Calculations on In₂ReH₅ (I4mm) with r2SCAN+rVV10 yield a mean Bader basin volume (Re) of 17.2 Å³, a mean Bader basin volume (In) of 25.2 Å³ and a mean Bader basin volume (H) of 7.9 Å³.

With r2SCAN+rVV10, we obtain for La₂SrSe₄ (Cmcm) a mean Bader basin volume (Sr) of 20.5 Å³, a mean Bader basin volume (La) of 22.1 Å³ and a mean Bader basin volume (Se) of 38.4 Å³.

With r2SCAN+rVV10, we obtain for RuY₅Sb₂ (Pnma) a mean Bader basin volume (Y) of 18.6 Å³, a mean Bader basin volume (Ru) of 38.1 Å³ and a mean Bader basin volume (Sb) of 40.9 Å³.

Calculations on Zr2P (Cmmm) with r2SCAN yield a mean Bader basin volume (Zr) of 17.2 Å³ and a mean Bader basin volume (P) of 22.7 Å³.

Calculations on CrAg₅Br₈ (Cmmm) with r2SCAN+U+rVV10 yield a mean Bader basin volume (Ag) of 19.9 Å³, a mean Bader basin volume (Cr) of 10.3 Å³ and a mean Bader basin volume (Br) of 31.2 Å³.

Calculations on Au₃Ag₄ (Immm) with r2SCAN yield a mean Bader basin volume (Ag) of 16.0 Å³ and a mean Bader basin volume (Au) of 19.2 Å³.

Calculations on InNiSc₂ (P4/mmm) with r2SCAN yield a mean Bader basin volume (Sc) of 12.0 Å³, a mean Bader basin volume (Ni) of 22.2 Å³ and a mean Bader basin volume (In) of 29.7 Å³.

Calculations on SnCu₅P (P4/mmm) with r2SCAN yield a mean Bader basin volume (Cu) of 12.5 Å³, a mean Bader basin volume (Sn) of 18.6 Å³ and a mean Bader basin volume (P) of 15.7 Å³.

Calculations on Hf4NbAl3 (P4/mmm) with r2SCAN yield a mean Bader basin volume (Hf) of 17.6 Å³, a mean Bader basin volume (Nb) of 21.6 Å³ and a mean Bader basin volume (Al) of 19.9 Å³.

With r2SCAN, we obtain for PtPdB (Pmn2₁) a mean Bader basin volume (Pd) of 15.3 Å³, a mean Bader basin volume (Pt) of 17.4 Å³ and a mean Bader basin volume (B) of 6.0 Å³.

Calculations on PaNaOSe₂ (Cmcm) with r2SCAN yield a mean Bader basin volume (Na) of 10.5 Å³, a mean Bader basin volume (Pa) of 18.4 Å³, a mean Bader basin volume (O) of 16.6 Å³ and a mean Bader basin volume (Se) of 33.6 Å³.

With r2SCAN, we obtain for Mg5Tl2 (Ibam) a mean Bader basin volume (Mg) of 9.4 Å³ and a mean Bader basin volume (Tl) of 56.9 Å³.

Calculations on PtMoZrHf (P4mm) with r2SCAN yield a mean Bader basin volume (Hf) of 14.0 Å³, a mean Bader basin volume (Zr) of 13.9 Å³, a mean Bader basin volume (Mo) of 21.1 Å³ and a mean Bader basin volume (Pt) of 23.9 Å³.

Calculations on Sn₄Pt₃Ba₂Ge (P4̄m2) with r2SCAN yield a mean Bader basin volume (Ba) of 25.9 Å³, a mean Bader basin volume (Pt) of 27.8 Å³, a mean Bader basin volume (Sn) of 22.3 Å³ and a mean Bader basin volume (Ge) of 23.1 Å³.

With r2SCAN, we obtain for NdBaNaGe₃O₉ (P2₁2₁2₁) a mean Bader basin volume (Na) of 8.9 Å³, a mean Bader basin volume (Ba) of 24.8 Å³, a mean Bader basin volume (Nd) of 16.9 Å³, a mean Bader basin volume (Ge) of 8.0 Å³ and a mean Bader basin volume (O) of 16.4 Å³.

Calculations on C8H7IO4 (Fdd2) with r2SCAN+rVV10 yield a mean Bader basin volume (C) of 8.9 Å³, a mean Bader basin volume (H) of 6.4 Å³, a mean Bader basin volume (O) of 16.2 Å³ and a mean Bader basin volume (I) of 43.7 Å³.

Calculations on Cu₄Pd₇Cr (C2/m) with r2SCAN yield a mean Bader basin volume (Cr) of 10.2 Å³, a mean Bader basin volume (Pd) of 15.8 Å³ and a mean Bader basin volume (Cu) of 11.2 Å³.

With r2SCAN, we obtain for bismuth orthoniobate (BiNbO₄) (Cmc2₁) a mean Bader basin volume (Bi) of 18.9 Å³, a mean Bader basin volume (Nb) of 9.1 Å³ and a mean Bader basin volume (O) of 13.9 Å³.

With r2SCAN, we obtain for BaNi2In (P63/mmc) a mean Bader basin volume (Ba) of 30.1 Å³, a mean Bader basin volume (Ni) of 18.9 Å³ and a mean Bader basin volume (In) of 25.4 Å³.

Calculations on VAm₆O₁₂ (R3̄) with r2SCAN yield a mean Bader basin volume (Am) of 17.0 Å³, a mean Bader basin volume (V) of 7.0 Å³ and a mean Bader basin volume (O) of 13.2 Å³.

With r2SCAN, we obtain for CuLa₂Ge₃ (P6̄m2) a mean Bader basin volume (La) of 23.1 Å³, a mean Bader basin volume (Cu) of 18.5 Å³ and a mean Bader basin volume (Ge) of 24.3 Å³.

Calculations on CdCrPa2O8 (I-4) with r2SCAN yield a mean Bader basin volume (Cd) of 13.8 Å³, a mean Bader basin volume (Cr) of 7.8 Å³, a mean Bader basin volume (Pa) of 15.0 Å³ and a mean Bader basin volume (O) of 12.5 Å³.

Calculations on Ca₈P₂N₃ (C2/m) with r2SCAN yield a mean Bader basin volume (Ca) of 15.8 Å³, a mean Bader basin volume (P) of 51.1 Å³ and a mean Bader basin volume (N) of 22.8 Å³.

With r2SCAN, we obtain for Bi₂TmO₄Br (P4/mmm) a mean Bader basin volume (Tm) of 12.0 Å³, a mean Bader basin volume (Bi) of 20.0 Å³, a mean Bader basin volume (O) of 13.0 Å³ and a mean Bader basin volume (Br) of 32.5 Å³.